Calculated properties

At the MVS level, Sn2Sb2Te5 in P-3m1 shows a direction-averaged hole mass mh (harmonic mean) of 0.120 m0.
According to TPSS, MgHfZn2 in Fm-3m has a volume per atom of 16.9 Å^3/atom.
At the r²SCAN level, Fe2Pr2O3S2 in I4/mmm shows a ⟨μ_spin(Fe)⟩ including induced moments of 4 μB.
At the r2SCAN with HSE06 band edges level, an oxygen dopant on a nitrogen site in scandium tungsten nitride ScWN3 in P21/m (defect on 2e at 0.21, 0.25, 0.61, at the chemical potentials of the phases the host would decompose to) shows an E_form at the VBM (q = +1) of -1.34 eV, an E_form at the VBM (q = 0) of 0.83 eV and an E_form at the VBM (q = -1) of 4.17 eV.
According to r2SCAN with HSE06 band edges, a bismuth monovacancy in bismuth magnesium sulfide Bi2MgS4 in C2/m (4i site, fractional coordinates 0.35, 0, 0.14, growth regime where this defect forms most readily) has a formation energy with the Fermi level at midgap of 0.97 eV.
At the r2SCAN+rVV10 level, GdOAt in P4/nmm shows a DOS effective mass md* of the conduction band of 8.7 m0, a 300 K effective density of conduction-band states NC of 6.4e+20 cm⁻³, an energy difference from the first conduction band to the next with the same spin of 0.02 eV, an effective mass (holes) of 0.60 m0, a DOS effective mass m*_DOS (holes) of 3.3 m0 and a valence band effective density of states Nv at 300 K of 1.5e+20 cm⁻³.
At the r2SCAN+rVV10 level, C20H16Br2Fe2 in P21/c shows a centre of gravity of the occupied Br 4p states with respect to the top of the valence band of -3.50 eV.
At the r²SCAN level, LaRh2O5 in Pnma shows a Js of 0.12 T and a P(EF) of -89 %.
According to r2SCAN+rVV10, Sn2Rb2SbAs in P3m1 has an energy above the ground-state hull of 13 meV/atom, a cohesion energy of 2.86 eV atom⁻¹, a crystallographic density Dx of 4.71 g cm⁻³ and an E_form (SOC) of -0.446 eV atom⁻¹.
At the r2SCAN+U level, the calcium vanadium oxide CaV3O5 in P21/m shows a first-neighbor distance r(V–O) of 1.95 Å and a first-neighbor distance r(Ca–O) of 2.28 Å.
At the r²SCAN level, La2O2Te (lanthanum oxytelluride) in I4/mmm shows a DOS effective mass md* of the conduction band of 4.0 m0, a 300 K effective density of conduction-band states NC of 2e+20 cm⁻³, a splitting between the lowest and second-lowest conduction bands of 0.11 eV, an effective mass (holes) of 0.58 m0, a DOS effective mass m*_DOS (holes) of 3.3 m0 and a valence band effective density of states Nv at 300 K of 1.5e+20 cm⁻³.
At the SCAN level, the sodium lutetium chloride Na3LuCl6 in R3 (remark: doubtful: it includes the strain energy of another functional's geometry) shows an enthalpy of formation of -2.28 eV atom⁻¹.
At the r2SCAN+U level, Mn2(SO4)3 in R-3 (at 300 K) shows a CV per unit volume of 2.08 MJ/(m³ K).
At the HSE03 level, ZrHf4S9Te in P3m1 shows a calculated electronic band gap of 0.00 eV.
According to r²SCAN, the potassium barium zinc fluoride KBa2Zn3F12 in R-3m has a site-resolved magnetic moment (Zn) of 0.12 μB.
At the r²SCAN level, the (10-11) surface of RhPt2Ga2 in P-3m1 (8.8 Å film) shows a work function φ of 5.09 eV.
At the r2SCAN+rVV10 level, NiSiSe3 in C2/m shows an average on-site harmonic force constant for nickel of 171 N/m, an average on-site harmonic force constant for silicon of 243 N/m and an average on-site harmonic force constant for selenium of 158 N/m.
According to r2SCAN with HSE06 band edges, Pb on Bi's site in Sr2Bi2O2S3 in C2/m (in the growth that favours it most) has a formation energy with the Fermi level at midgap of 0.40 eV.
According to r²SCAN, HfAl4C4 in P-3m1 has an absorptive part ε2 of the interband dielectric function averaged from 800 to 2500 nm of 3.5.
According to HSE, FeCSi in C2/m (spins alternating (010) planes) has a magnetic moment of 0.00 μB/atom.
At the r2SCAN+rVV10 level, the sodium cerium chloride Na2CeCl6 in R-3 shows an effective mass of holes in the a–b plane of 7.3 m0 and a hole effective mass along c of 3.9 m0.
At the r²SCAN level, the cobalt indium silicide Co2In2Si3 in P-3m1 shows an enthalpy of formation of -0.25 eV atom⁻¹.
At the r2SCAN + spin-orbit coupling level, electrons in SrCa3O4 in Pm-3m shows a maximum power factor divided by relaxation time at 300 K of 11 ×10¹⁰ W/(m K² s), a maximum power factor divided by relaxation time at 600 K of 32 ×10¹⁰ W/(m K² s) and a maximum power factor divided by relaxation time at 900 K of 57 ×10¹⁰ W/(m K² s).
According to r2SCAN+rVV10, an In(101) (I4/mmm)/SrSnO3(010) (Pnma) stack, lattice match 3 (remark: this method failed a lab check: work of separation) has a work of separation W_sep of 1.16 J m⁻².